r²SCAN+U gives rhombohedral K2Co(OH)6 (space group R-3, rhombohedral) an electron DOS mass mde of 17 m₀, a Nc at 300 K of 1.8e+21 per cm³, an energy difference from the first conduction band to the next with the same spin of 0.16 eV, an effective mass of a hole (m*h) of 48 m₀, a valence band DOS mass of 32 m₀ and an effective DOS Nv (T = 300 K) of 4.6e+21 per cm³.
r2SCAN meta-GGA gives orthorhombic TbWB4 (space group Pbam, orthorhombic) an electron DOS mass mde of 1.6 m₀, a Nc at 300 K of 5.3e+19 per cm³, a ΔE to next CB of 0.12 eV, an effective mass of a hole (m*h) of 0.37 m₀, a valence band DOS mass of 1.2 m₀ and an effective DOS Nv (T = 300 K) of 3.3e+19 per cm³.
r2SCAN meta-GGA gives monoclinic Y4MgS7 (space group Cm, monoclinic) an electron DOS mass mde of 0.81 m₀, a Nc at 300 K of 1.8e+19 per cm³, a ΔE to next CB of 0.53 eV, an effective mass of a hole (m*h) of 0.77 m₀, a valence band DOS mass of 1.0 m₀ and an effective DOS Nv (T = 300 K) of 2.6e+19 per cm³.
r²SCAN+rVV10 gives orthorhombic K3NaBr4 (space group Cmmm, orthorhombic) an electron DOS mass mde of 0.37 m₀, a Nc at 300 K of 5.7e+18 per cm³, a ΔE to next CB of 1.34 eV, an effective mass of a hole (m*h) of 3.0 m₀, a valence band DOS mass of 5.0 m₀ and an effective DOS Nv (T = 300 K) of 2.8e+20 per cm³.
r²SCAN+rVV10 gives monoclinic GaGe3Cl7 (space group C2/m, monoclinic) an electron DOS mass mde of 1.8 m₀, a Nc at 300 K of 6.2e+19 per cm³, a ΔE to next CB of 0.42 eV, an effective mass of a hole (m*h) of 1.1 m₀, a valence band DOS mass of 2.1 m₀ and an effective DOS Nv (T = 300 K) of 7.6e+19 per cm³.
r2SCAN meta-GGA predicts that CaCd4O5 (space group I4/m) has an electron DOS mass mde of 0.21 m₀, a Nc at 300 K of 2.5e+18 per cm³, an effective mass of a hole (m*h) of 1.4 m₀, a valence band DOS mass of 8.7 m₀, an effective DOS Nv (T = 300 K) of 6.4e+20 per cm³ and a valence-band separation Ev1 − Ev2 of 0.00 eV.
r²SCAN+U gives monoclinic NaLaNiWO6 (space group P21/m, monoclinic) an electron DOS mass mde of 11 m₀, a Nc at 300 K of 8.8e+20 per cm³, an energy difference from the first conduction band to the next with the same spin of 0.00 eV, an effective mass of a hole (m*h) of 4.8 m₀, a valence band DOS mass of 7.0 m₀ and an effective DOS Nv (T = 300 K) of 4.6e+20 per cm³.
r²SCAN+U predicts that monoclinic Fe6OF11 (space group Cm, monoclinic) has an electron DOS mass mde of 22 m₀, a Nc at 300 K of 2.5e+21 per cm³, an energy difference from the first conduction band to the next with the same spin of 0.08 eV, a separation between the spin-up and spin-down conduction band minima of 1.70 eV, a valence band DOS mass of 28 m₀ and an effective DOS Nv (T = 300 K) of 3.7e+21 per cm³.
r²SCAN+U gives rhombohedral Rb3U4O12 (space group R-3m, rhombohedral) an electron DOS mass mde of 23 m₀, a Nc at 300 K of 2.8e+21 per cm³, an energy difference from the first conduction band to the next with the same spin of 0.04 eV, a valence band DOS mass of 48 m₀, an effective DOS Nv (T = 300 K) of 8.2e+21 per cm³ and a valence-band separation Ev1 − Ev2 within the VBM spin channel of 0.00 eV.
r2SCAN meta-GGA gives Ac2UAs2N2 (space group C2/m) an electron DOS mass mde of 1.6 m₀, a Nc at 300 K of 5e+19 per cm³, a ΔE to next CB of 0.27 eV, an effective mass of a hole (m*h) of 1.8 m₀, a valence band DOS mass of 4.9 m₀ and an effective DOS Nv (T = 300 K) of 2.7e+20 per cm³.
r²SCAN+rVV10 gives monoclinic Na3Ce2AcTe6 (space group C2/m, monoclinic) an electron DOS mass mde of 22 m₀, a Nc at 300 K of 2.6e+21 per cm³, an energy difference from the first conduction band to the next with the same spin of 0.00 eV, a valence band DOS mass of 31 m₀, an effective DOS Nv (T = 300 K) of 4.4e+21 per cm³ and a valence-band separation Ev1 − Ev2 within the VBM spin channel of 0.78 eV.
r²SCAN+rVV10 gives trigonal Cs3Ag2NpBr9 (space group P-3m1, trigonal) an electron DOS mass mde of 7.6 m₀, a Nc at 300 K of 5.2e+20 per cm³, an energy difference from the first conduction band to the next with the same spin of 0.00 eV, an effective mass of a hole (m*h) of 2.5 m₀, a valence band DOS mass of 3.2 m₀ and an effective DOS Nv (T = 300 K) of 1.5e+20 per cm³.
r2SCAN meta-GGA predicts that AlW4Se8 (space group F-43m) has an electron DOS mass mde of 2.2 m₀, a Nc at 300 K of 8.2e+19 per cm³, an energy difference from the first conduction band to the next with the same spin of 1.23 eV, a separation between the spin-up and spin-down conduction band minima of 1.01 eV, an effective mass of a hole (m*h) of 8.6 m₀ and a valence band DOS mass of 8.2 m₀.
r²SCAN+rVV10 predicts that RaMn2Sb2 (space group I4/mmm) has an electron DOS mass mde of 1.0 m₀, a Nc at 300 K of 2.6e+19 per cm³, an energy difference from the first conduction band to the next with the same spin of 0.09 eV, an effective mass of a hole (m*h) of 0.84 m₀, a valence band DOS mass of 1.9 m₀ and an effective DOS Nv (T = 300 K) of 6.7e+19 per cm³.
r²SCAN+rVV10 predicts that Sc3SeBr4Cl3 (space group P3m1) has an electron DOS mass mde of 6.0 m₀, a Nc at 300 K of 3.7e+20 per cm³, a ΔE to next CB of 0.00 eV, an effective mass of a hole (m*h) of 2.4 m₀, a valence band DOS mass of 5.5 m₀ and an effective DOS Nv (T = 300 K) of 3.3e+20 per cm³.
r2SCAN meta-GGA gives rutile-type zinc fluoride an electron DOS mass mde of 0.45 m₀, a Nc at 300 K of 7.6e+18 per cm³, an effective mass of a hole (m*h) of 2.8 m₀, a valence band DOS mass of 4.7 m₀, an effective DOS Nv (T = 300 K) of 2.5e+20 per cm³ and a valence-band separation Ev1 − Ev2 of 0.00 eV.
r²SCAN+rVV10 gives tetragonal Cs2TlIBr2 (space group I4/mmm, tetragonal) an electron DOS mass mde of 1.6 m₀, a Nc at 300 K of 5.2e+19 per cm³, a ΔE to next CB of 0.83 eV, an effective mass of a hole (m*h) of 0.58 m₀, a valence band DOS mass of 2.0 m₀ and an effective DOS Nv (T = 300 K) of 7.3e+19 per cm³.
r2SCAN meta-GGA gives orthorhombic germanium dioxide (space group C2221, orthorhombic) an electron DOS mass mde of 0.48 m₀, a Nc at 300 K of 8.3e+18 per cm³, a ΔE to next CB of 1.77 eV, an effective mass of a hole (m*h) of 4.7 m₀, a valence band DOS mass of 11 m₀ and an effective DOS Nv (T = 300 K) of 9.7e+20 per cm³.
r²SCAN+rVV10 predicts that monoclinic Rb3TbY2Te6 (space group C2/m, monoclinic) has an electron DOS mass mde of 1.4 m₀, a Nc at 300 K of 4e+19 per cm³, a ΔE to next CB of 0.22 eV, an effective mass of a hole (m*h) of 0.54 m₀, a valence band DOS mass of 1.1 m₀ and an effective DOS Nv (T = 300 K) of 2.8e+19 per cm³.
r²SCAN+rVV10 gives rhombohedral PrHI2 (space group R3m, rhombohedral) an electron DOS mass mde of 3.4 m₀, a Nc at 300 K of 1.6e+20 per cm³, a ΔE to next CB of 0.43 eV, an effective mass of a hole (m*h) of 1.1 m₀, a valence band DOS mass of 1.4 m₀ and an effective DOS Nv (T = 300 K) of 4.3e+19 per cm³.
r2SCAN meta-GGA gives cubic PtBe5 (space group F-43m, cubic) an electron DOS mass mde of 5.5 m₀, a Nc at 300 K of 3.3e+20 per cm³, a ΔE to next CB of 3.33 eV, an effective mass of a hole (m*h) of 0.19 m₀, a valence band DOS mass of 1.0 m₀ and an effective DOS Nv (T = 300 K) of 2.5e+19 per cm³.
r2SCAN meta-GGA gives hexagonal YScSi4CN6 (space group P63mc, hexagonal) an electron DOS mass mde of 2.2 m₀, a Nc at 300 K of 8.3e+19 per cm³, a ΔE to next CB of 0.00 eV, an effective mass of a hole (m*h) of 0.76 m₀, a valence band DOS mass of 0.99 m₀ and an effective DOS Nv (T = 300 K) of 2.5e+19 per cm³.
r²SCAN+rVV10 predicts that tetragonal HgCdTe2 (space group P-4m2, tetragonal) has an electron DOS mass mde of 0.033 m₀, a Nc at 300 K of 1.5e+17 per cm³, a ΔE to next CB of 2.16 eV, an effective mass of a hole (m*h) of 0.53 m₀, a valence band DOS mass of 1.4 m₀ and an effective DOS Nv (T = 300 K) of 3.9e+19 per cm³.
r²SCAN+rVV10 gives K2BaCaCl6 (space group P21/c) an electron DOS mass mde of 0.44 m₀, a Nc at 300 K of 7.3e+18 per cm³, a ΔE to next CB of 0.42 eV, an effective mass of a hole (m*h) of 5.6 m₀, a valence band DOS mass of 7.8 m₀ and an effective DOS Nv (T = 300 K) of 5.5e+20 per cm³.